| Crystal | Symmetry | Case | experiment | Theory | Remark | Result |
|---|---|---|---|---|---|---|
| monoclinic KZnMnBr5 | No. 15 | - | - | r2SCAN+U+rVV10 | - | electrons per atom (filled shells, K 3p) 6.0; band centre from the valence band top (filled shells, K 3p) -12.19 eV; electrons per atom (filled shells, Zn 3d) 10; band centre from the valence band top (filled shells, Zn 3d) -5.77 eV; electrons per atom (filled shells, Mn 3d) 5.2; band centre from the valence band top (filled shells, Mn 3d) -3.08 eV |
| tetragonal VMo7 | No. 123 | - | - | DFT (PBEsol) | - | elastic constant C33 478.3 GPa; elastic constant C44 101.4 GPa; Poisson's ratio (Hill average) 0.304; longitudinal speed of sound in a polycrystal 6.592 km/s; transverse speed of sound in a polycrystal 3.496 km/s; elastic Debye temperature 471.4 K |
| Ba2P | I41/amd | - | - | HSE06 hybrid DFT | - | density of states within about 0.2 eV of the Fermi level 0.565 states/eV per atom; shear modulus (Hill average) 10.83 GPa; Young's modulus (Hill average) 27.24 GPa; elastic constant C11 49.39 GPa; elastic constant C12 11.08 GPa; elastic constant C13 10.57 GPa |
| orthorhombic YCu2ZnGa | No. 44 | - | - | r2SCAN meta-GGA | - | unscreened plasma energy of free electrons 6.23 eV; least unscreened plasma energy over polarisations 5.72 eV; lowest plasmon 13.36 eV; plasmonic quality −ε1/ε2 at 633 nm 1.6; sunlight absorbed by an opaque piece 29 %; daylight through a 10 nm film 47 % |
| monoclinic Sr2In3Sn | No. 8 | - | - | r2SCAN meta-GGA | - | electrons per atom (filled shells, In 5s) 1.3; band centre from the Fermi level (filled shells, In 5s) -5.64 eV; electrons per atom (filled shells, In 5p) 2.4; band centre from the Fermi level (filled shells, In 5p) -2.57 eV; electrons per atom (filled shells, Sn 5s) 1.5; band centre from the Fermi level (filled shells, Sn 5s) -7.42 eV |
| YBiBr6 | C2 | - | - | r2SCAN+rVV10 | - | electron mass (at 2° from [101]) 1.2 m_e; electron mass (along b) 3.2 m_e; electron mass (at 5° from [10−1]) 5.0 m_e |
| β-brass (CuZn) | - | - | formation enthalpy = -23.45 kJ/mol (β′, 298 K) | rev-vdW-DF2 | - | formation energy -0.09 eV per atom |
| triclinic CrB6H16 | No. 2 | - | - | r2SCAN+rVV10 | - | bulk over shear modulus 2.20; longitudinal sound speed 3.93 km/s; transverse sound speed 2.09 km/s; mean sound speed 2.33 km/s; Debye temperature 347 K; minimum lattice thermal conductivity 1.1 W/(m K) |
| triclinic KCaCu2Cl6 | No. 2 | - | - | r2SCAN+U+rVV10 | - | field gradient Vzz (K) 0.96 ×10²¹ V/m²; field gradient's asymmetry (K) 0.57; quadrupole coupling size (K) 1.40 MHz; highest NQR line (K) 0.739 MHz; field gradient Vzz (Ca) 0.79 ×10²¹ V/m²; field gradient's asymmetry (Ca) 0.17 |
| tetragonal Cs2ZnF5 | No. 123 | +2% (001) biaxial strain | - | DFT (PBEsol) | doubtful: the average over energy may be far from the value at the Fermi level itself, and can even change the other way | density of states within about 0.2 eV of the Fermi level 0.877 states/eV per atom |
| hexagonal MgAg3 | No. 194 | - | - | r2SCAN meta-GGA | - | unscreened plasma energy of free electrons 8.08 eV; least unscreened plasma energy over polarisations 7.70 eV; lowest plasmon 3.44 eV; width of clear window above plasmon 0.00 eV; plasmonic quality −ε1/ε2 at 633 nm 5.1; sunlight absorbed by an opaque piece 11 % |
| orthorhombic Ni2Ge3 | No. 62 | - | - | r2SCAN meta-GGA | - | colour CIELAB (L*) 79; colour CIELAB (a*) 1; colour CIELAB (b*) 0.00; colour CIELAB (C*) 1 |